{"compound": "ZnRhZr", "space_group": "P-62m", "method": "DFT (r2SCAN)", "energy above hull [meV/atom]": 60, "cohesive energy [eV/atom]": 4.88, "states at Fermi level [per eV per atom]": 0.68, "unenhanced Sommerfeld coefficient [mJ/(mol K²)]": 4.83, "density [g/cm³]": 8.60}
{"compound": "orthorhombic Mn2B", "space_group": "Fddd", "method": "DFT (r2SCAN)", "isochoric heat capacity (50 K) [J/(mol K)]": 3.3, "isochoric heat capacity (100 K) [J/(mol K)]": 20.1, "isochoric heat capacity (200 K) [J/(mol K)]": 46.2, "isochoric heat capacity (298 K) [J/(mol K)]": 58.5, "isochoric heat capacity (600 K) [J/(mol K)]": 69.9, "isochoric heat capacity (1000 K) [J/(mol K)]": 72.9}
{"compound": "Bi4Au3CaBa2", "space_group": "P-4m2", "method": "r²SCAN+rVV10", "energy above hull [meV/atom]": 84, "cohesive energy [eV/atom]": 3.53, "states at Fermi level [per eV per atom]": 0.15, "unenhanced Sommerfeld coefficient [mJ/(mol K²)]": 3.5, "density [g/cm³]": 9.60, "formation energy with spin-orbit coupling [eV/atom]": -0.679}
{"compound": "InMoNb2", "space_group": "P4/mmm", "method": "DFT (r2SCAN)", "energy above hull [meV/atom]": 72, "cohesive energy [eV/atom]": 5.27, "states at Fermi level [per eV per atom]": 0.68, "unenhanced Sommerfeld coefficient [mJ/(mol K²)]": 6.40, "density [g/cm³]": 9.05}